At the r²SCAN+rVV10 level, SrLaAgTe3 (Cmcm) shows an average atomic basin volume of silver from Bader analysis of 23.0 Å3, an average atomic basin volume of strontium from Bader analysis of 21.2 Å3, an average atomic basin volume of lanthanum from Bader analysis of 22.9 Å3 and an average atomic basin volume of tellurium from Bader analysis of 43.0 Å3.

According to DFT-r2SCAN, rhombohedral SrNiIrZn (R3m, rhombohedral) has an average atomic basin volume of strontium from Bader analysis of 20.1 Å3, an average atomic basin volume of nickel from Bader analysis of 16.3 Å3, an average atomic basin volume of iridium from Bader analysis of 28.3 Å3 and an average atomic basin volume of zinc from Bader analysis of 16.2 Å3.